When C24H10N2Na2O18Zn4 (C2/m) is calculated with r2SCAN+rVV10, the E$_{form}$ is -0.76 eV atom⁻¹.
When Mg$_{4}$PdZn (I422, tetragonal) is calculated with r2SCAN, the reflectance at 450 nm is 77 %, the reflectance at 550 nm is 82 %, the reflectance at 633 nm is 83 % and the reflectance at 650 nm is 83 %.
When TaRu3 (Pm-3m) is calculated with GW (G0W0 from PBEsol), the mean density of states in a window of roughly ±0.2 eV centred on E$_{F}$ is 1.079 states/eV per atom and the Fermi velocity averaged over the Fermi surface is 4.744 10⁵ m/s.
When Sm$_{3}$Re$_{2}$O$_{9}$ (P$\bar{1}$, triclinic) is calculated with HSE06 (remark: 4f levels left out), the computed minimum vertical gap between the valence and conduction bands is 1.27 eV, the bandgap calculated with spin–orbit coupling (SOC) is 1.07 eV and the computed smallest same-k valence-to-conduction gap with SOC is 1.26 eV.
We ran rVV10 on CH$_{7}$Ga$_{3}$O (P$\bar{1}$, triclinic) (at 1.5 GPa) (remark: without LO-TO splitting) and found that its maximum zone-center phonon frequency (no LO-TO splitting) is 2069 cm⁻¹.
We ran r2SCAN on LiScAgIn (F-43m) and found that its interband absorption onset energy is 0.53 eV, its solar absorptance α$_{s}$ (opaque) is 51 %, its daylight transmittance of a 10 nm film is 26 % and its mean ε2 over 800–2500 nm (interband only, no Drude term) is 18.
When Ba$_{2}$NiPaO$_{6}$ (Fm$\bar{3}$m, cubic) is calculated with r2SCAN+U, the DOS at the Fermi level is 0.18 per eV per atom.
When Mg$_{4}$In$_{7}$Bi (C2/m, monoclinic) is calculated with r2SCAN, the 400–700 nm absorption cross section per volume of a sphere in water in the small-particle limit is 5.6 μm²/μm³ and the 700–1350 nm absorption cross section per volume of a sphere in water in the small-particle limit is 1.6 μm²/μm³.
We ran r2SCAN on CaAgAu (Pnma, orthorhombic) and found that its Im ε$_{inter}$ at ħω = 0.5 eV is 46, its Im ε$_{inter}$ at ħω = 0.75 eV is 42, its Im ε$_{inter}$ at ħω = 1 eV is 29, its Im ε$_{inter}$ at ħω = 1.25 eV is 22, its Im ε$_{inter}$ at ħω = 1.5 eV is 18 and its Im ε$_{inter}$ at ħω = 2 eV is 17.
When YCuZnP2 (P3m1) is calculated with r2SCAN + spin-orbit coupling, the electronic band gap at the r2SCAN+SOC level is 0.18 eV.
We ran r2SCAN on Ba$_{2}$LaTaO$_{6}$ (P2$_{1}$/c, monoclinic) and found that its average on-site IFC (Ba) is 88 N/m, its average on-site IFC (La) is 212 N/m, its average on-site IFC (Ta) is 431 N/m and its average on-site IFC (O) is 149 N/m.
When positive charge carriers (holes) in BaAuP (P6$_{3}$/mmc, hexagonal) is calculated with r2SCAN + spin-orbit coupling (remark: The undoped crystal's own electrons and holes change the coefficient by 10 μV/K or more up to 10²⁰ per cm³ at 300 K, up to 10²⁰ at 600 K and up to 10²⁰ at 900 K, and the second set's often at heavier doping and lower temperature too. Those values, of which some even have their sign reversed, hang on the overlap, and on giving electrons and holes the same relaxation time. r2SCAN can close a real gap), the 900 K Seebeck coefficient when doped to 1e+18 carriers per cubic centimeter is -32 uV/K, the 900 K Seebeck coefficient when doped to 1e+19 carriers per cubic centimeter is -30 uV/K, the 900 K Seebeck coefficient when doped to 1e+20 carriers per cubic centimeter is -11 uV/K and the 900 K Seebeck coefficient when doped to 1e+21 carriers per cubic centimeter is 69 uV/K.